First-principles data

Q: What does r2SCAN give for H1 Na8 O12 P3 (Pmn21, no. 31)?
A: The theoretical band gap is 4.47 eV.